At the GGA-PBEsol level, Pt substituting for Al in wurtzite AlN (P63mc) (1 in 36) shows a substitution energy of 7.56 eV.